Computed values

When rhombohedral Ag3Bi3MnSe8 (R-3m) is calculated with r2SCAN+rVV10, the average vibrational frequency of the silver atoms is 78 cm-1, the average vibrational frequency of the bismuth atoms is 73 cm-1, the average vibrational frequency of the manganese atoms is 173 cm-1 and the average vibrational frequency of the selenium atoms is 114 cm-1.
We ran r2SCAN+rVV10 with HSE06 band edges on the Mg_Al defect in tetragonal InAlSb2 (P-4m2) (at the allowed chemical potentials that minimize its formation energy) and found that its formation energy E_f of the defect with charge 0 for a Fermi level at the top of the valence band is 0.68 eV and its formation energy E_f of the defect with charge -1 for a Fermi level at the top of the valence band is 0.71 eV.
When C10H10F4N3NbO (Cc) is calculated with r2SCAN+rVV10, the absolute value of eQV_zz/h at the oxygen nucleus is 0.538 MHz and the highest-frequency O NQR line is 0.150 MHz.
We ran r2SCAN+D3(BJ) on tetragonal LiKSO4 (I-4) and found that its lowest zone-centre optic mode frequency (negative when imaginary) is -37.43 cm-1, its average ε∞ is 2.054, its isotropically averaged refractive index n(λ → ∞) is 1.433 and its Δn (ne − no) is -0.005. When LiKSO4 (II, P63) is measured, the size of the birefringence is 0.0006 (at 546.1 nm). When LiKSO4 (P63) is measured, the refractive index is 1.4697 (single crystal, at 656 nm, in the basal plane).
When P63/mmc C(0001) on Fm-3m ZrO2(111) is calculated with r2SCAN+rVV10, the minimum distance across the interface d_min is 3.07 Å and the interface dipole potential is -0.25 eV.
When HgAsP (R3m) is calculated with r2SCAN+rVV10, the B/G is 1.96, the P-wave velocity VP is 2.71 km s⁻¹, the vt is 1.50 km s⁻¹, the mean acoustic wave velocity is 1.67 km s⁻¹, the Debye temperature (ΘD) is 170 K and the minimum phonon thermal conductivity is 0.37 W/(m·K).
We ran DFT-HSE06 on F on S's site in InAsS3 (Cmc21) (site 4a at 0 0.41 0.32) and found that its transition level ε(+1/-1) measured from the VBM is 1.06 eV and its transition level ε(+1/-1) measured down from the CBM is 0.43 eV.
When orthorhombic barium monosilicide (Pnma) is calculated with DFT-r2SCAN, the imaginary part of the interband dielectric function at 3 eV is 14 and the imaginary part of the interband dielectric function at 5 eV is 6.5.
We ran r2SCAN+U on trigonal LiSrMoF6 (P312) and found that its formation energy is -3.36 eV/atom.
When orthorhombic BaPb3Te4 (Cmmm) is calculated with r2SCAN+rVV10, the formation energy is -0.87 eV/atom.
We ran r2SCAN+rVV10 with HSE06 band edges on the Cr_Bi defect in monoclinic BiSbTe3 (P2/m) (at the allowed chemical potentials that minimize its formation energy) and found that its formation energy (EF = Eg/2) is 0.42 eV.
We ran DFT-r2SCAN on VRuRhIr (Pmmm) and found that its imaginary part of the interband dielectric function at 3 eV is 25 and its imaginary part of the interband dielectric function at 5 eV is 7.5.
We ran DFT-HSE06 on InAlO3 (P63/mmc) and found that its calculated minimum vertical gap between the valence and conduction bands is 4.44 eV, its density is 5.83 g/cm^3 and its formation energy ΔEcp relative to the most competing phases is 36 meV/atom.
When tetragonal Ba2CaMg (P4mm) is calculated with DFT-r2SCAN, the bare intraband plasma frequency ħω_p is 2.28 eV, the lowest of the three principal unscreened plasma energies is 1.33 eV, the energy of the lowest plasmon mode is 7.71 eV, the Q_LSP (−ε′/ε″) at 633 nm is 0.84, the solar absorptivity of the opaque material is 41 % and the visible transmittance T_vis at a film thickness of 10 nm is 49 %.
When monoclinic Sr2NpPuO6 (P21/c) is calculated with r2SCAN+U, the 6d orbital population per Np atom (occupied states) is 1.5, the centre of gravity of the occupied Np 6d states with respect to the top of the valence band is -4.02 eV, the 5f orbital population per Np atom (occupied states) is 3.8, the centre of gravity of the occupied Np 5f states with respect to the top of the valence band is -1.01 eV, the 6d orbital population per Pu atom (occupied states) is 1.5 and the centre of gravity of the occupied Pu 6d states with respect to the top of the valence band is -4.01 eV.
We ran DFT-r2SCAN on orthorhombic manganese diboride (Pmmn) and found that its EFG tensor eigenvalue Vzz for Mn is -4.49 ×10²¹ V/m², its manganese electric field gradient (EFG) asymmetry parameter is 0.11, its absolute value of eQV_zz/h at the manganese nucleus is 35.8 MHz, its highest-frequency Mn NQR line is 10.7 MHz, its EFG tensor eigenvalue Vzz for B is -0.60 ×10²¹ V/m² and its boron electric field gradient (EFG) asymmetry parameter is 0.18.